Simulation summary

When MgAlNOF6 in Imma, #74 is calculated with the Bethe-Salpeter equation for an X-ray absorption spectrum (on r2SCAN's bands), the Bethe–Salpeter N 1s photoabsorption cross section at the lowest-energy peak is 17.12 Mb.